With PBEsol + SOC, we obtain for B1 hafnium carbide a λe-ph of 0.17, a share of the total EPC constant due to the three lowest-frequency phonon branches of 38 %, a superconducting Tc of 0.00 K, an anisotropic Tc of 0.00 K, an electronic specific heat coefficient γ including electron-phonon enhancement of 0.70 mJ/(K² mol of formula units) and a density of states at the Fermi level for both spins of 0.13 per eV per atom. Experiment gives it a Sommerfeld coefficient of 0.75 mJ/(mol K²) (nearly stoichiometric, composition closest to 1:1). Calculations on Au (gold) [Fm-3m] with r²SCAN yield a λe-ph of 0.21, a superconducting Tc of 0.00 K, an anisotropic Tc of 0.00 K, an electronic specific heat coefficient γ including electron-phonon enhancement of 0.77 mJ/(K² mol of formula units), a density of states at the Fermi level for both spins of 0.27 per eV per atom and a plasma frequency of 9.1 eV. As measured, Au (Fm-3m) has an electron–phonon coupling constant of 0.13 (femtosecond pump-probe reflectivity), a Sommerfeld coefficient of 0.743 mJ/(mol K²) (low-temperature calorimetry) and a plasma energy of 9.06 eV (Drude fit to measured dielectric function).